| crystal | symmetry | functional | result |
|---|---|---|---|
| GaAl₃P₃As | #6 | MACE-MPA-0 (machine-learned potential) | unit cell volume 171.7 Å³; number of formula units Z 1 |
| HfOsSi | #189 | DFT-LDA | unit cell volume (Z = 3) 136.0 Å³ |
| Fr₂NaAlF₆ | #225 | LDA+SOC | unit cell volume (Z = 4) 622.3 Å³; volume per atom 15.56 Å³ |
| AuSbTe₂ | #65 | WC | unit cell volume 211.6 Å³; number of atoms in the cell 8 |
| spinel CuRh₂Se₄ | - | r²SCAN+rVV10 | unit cell volume 1080 Å³; number of atoms in the cell 56 |
| K₆Mg₃H₄F₈ | #119 | r2SCAN meta-GGA | unit cell volume (Z = 2) 613.6 Å³; volume per atom 14.61 Å³ |
| MoSi₃ | #139 | r2SCAN meta-GGA | unit cell volume 230.6 Å³; number of formula units Z 4 |
| RhIrZn₄Ge₂ | #187 | r2SCAN meta-GGA | unit cell volume (8 atoms) 122.3 Å³ |
| La₂Al₂Se₃S | #6 | HSE06 hybrid DFT | unit cell volume 187.8 Å³; number of formula units Z 1 |
| GeSb₂SeTe₃ | #160 | PET-MAD-S 1.6 (machine-learned potential) | unit cell volume (hexagonal axes) 598.2 Å³; number of atoms in the cell 21 |
| KLiAl₂Si₂ | #99 | MACE-MPA-0 (machine-learned potential) | unit cell volume 139.3 Å³; number of formula units Z 1 |
| CaCuAs | #62 | r2SCAN meta-GGA | unit cell volume (24 atoms) 458.2 Å³ |
| CsB₃O₅ | #19 | vdW-DF3-opt2 | unit cell volume (Z = 4) 479.2 Å³ |
| D03 Fe₃Si | - | HSEsol | unit cell volume (16 atoms) 183.2 Å³ |
| Zn₄SbSe₂Br | #121 | r²SCANh | unit cell volume (Z = 2) 405.8 Å³ |
| CsN₃S₃ | #160 | r2SCAN meta-GGA | unit cell volume (hexagonal axes, 21 atoms) 535.5 Å³ |